Q: What does ensemble Monte Carlo (on r²SCAN's valleys corrected by HSE06) give for Ga2Se5 (space group Pnn2) (bands: hse06, direction: fastest, kelvin: 300, field: 100, length: 50)?
A: The MC-simulated electron mobility μn along the applied field is 84 cm²/(V s).